DFT results

Q: What does r²SCAN+rVV10 shifted to the HSE06 gap give for C11H11N3S2 (space group P-1)?
A: The principal refractive index at 589 nm (24° from b) is 1.78, the refractive index at 589 nm at 40° to the c axis is 1.97 and the n(589 nm) at 31° from the a axis is 2.00.

Task: estimate the r²SCAN shifted to the HSE06 gap + spin-orbit coupling result for RbPo (space group #55).
Answer: refractive index for 589 nm light polarised parallel to the a-axis 2.26, refractive index at 589 nm for light polarized along b 1.99 and c-axis refractive index at 589 nm 2.28

Q: What does r²SCAN shifted to the HSE06 gap give for SrGdO(BO3) (space group #62)?
A: The refractive index for 589 nm light polarised parallel to the a-axis is 1.79, the refractive index at 589 nm for light polarized along b is 1.78 and the c-axis refractive index at 589 nm is 1.80.

Task: estimate the r²SCAN shifted to the HSE06 gap result for BaZr4(PO4)6 (space group R-3).
Answer: RI at 589 nm (polarization ⊥ c) 1.68 and c-axis refractive index at 589 nm 1.70